According to r2SCAN+rVV10, non-crystalline Te-Se-Ag (7 at.% Se and 6 at.% Ag, balance Te) (remark: a learned potential made the glass) has a specific heat capacity in the harmonic approximation at 500 K of 0.201 J/(g K) and a specific heat capacity in the harmonic approximation at 600 K of 0.202 J/(g K).